NiNa2O2 (R-3m, #166); r²SCAN; unit cell volume (hexagonal axes, Z = 3) 215.1 Å³
Pb7Sn5Si4 (P3m1, #156); rSCAN; unit cell volume 540.8 Å³; number of formula units Z 1; volume per atom 33.80 Å³
ThBaI6 (C2, #5); r²SCAN; unit cell volume (16 atoms) 866.1 Å³
YNi2Ge (Pnma); r²SCAN; unit cell volume (Z = 4) 251.2 Å³
ScRbSiO4 (I-4, #82); r²SCAN; unit cell volume 265.2 Å³; number of formula units Z 2
KCsCl2 (P4/mmm, #123); PET-MAD-S 1.6 (machine-learned potential); unit cell volume 127.3 Å³; number of formula units Z 1; volume per atom 31.83 Å³
Ru2Si3 (Pbcn); optB88-vdW; unit cell volume (40 atoms) 564.0 Å³; volume per atom 14.10 Å³
AgAl (Pm-3m, #221); AM05; unit cell volume 32.26 Å³; number of atoms in the cell 2; volume per atom 16.13 Å³